According to r2SCAN+rVV10, CsSSiTe₂Tl (C2/m) has a unit-cell volume (24 atoms) of 861.4 Å³.